Computed values

formula  space group  system  theory  result
RbKS  No. 62  p-type carriers  HSE06 + SOC  highest power factor over relaxation time (900 K) 11 ×10¹⁰ W/(m K² s)
ScMgPdAg  No. 216  -  DFT (r2SCAN)  plasma frequency 6.21 eV; rms Fermi velocity 6.55 ×10⁵ m/s; resistivity times mean free path 8.91 ×10⁻¹⁶ Ω m²
barium yttrium oxide  No. 63  constrained to the BaLa₂O₄ lattice  hybrid DFT (HSE06)  computed band gap 4.58 eV
AuIn2AsTe2  I-4m2  -  BEEF-vdW  lowest optical phonon at the zone centre (negative if imaginary) 11.04 cm⁻¹
Tl₂Sn₂S₃  No. 15  -  r2SCAN+rVV10  vibrational free energy (50 K) 21 meV/atom; vibrational free energy (100 K) 12 meV/atom; vibrational free energy (200 K) -18 meV/atom; vibrational free energy (298 K) -60 meV/atom; vibrational free energy (600 K) -232 meV/atom; vibrational free energy (1000 K) -520 meV/atom
NaY₃SiS₇  No. 173  -  DFT (r2SCAN)  strongest infrared line 256 cm-1; strongest infrared line's intensity 941 km/mol; total infrared intensity 5952 km/mol; highest polar longitudinal frequency 567 cm-1
NaCa2CeO4  I4/mmm  -  r2SCAN+U shifted to the HSE06 gap  refractive index at long wavelengths 1.86; electronic permittivity 3.44; refractive index at 589 nm 1.90; birefringence at long wavelengths 0.019; birefringence at 589 nm 0.029; onset of direct absorption at 1 per μm 2.58 eV
Cu2WS4  P-42m  -  r2SCAN + SOC  undoped conductivity over relaxation time (900 K) 0.0016 ×10¹⁸ per Ω m s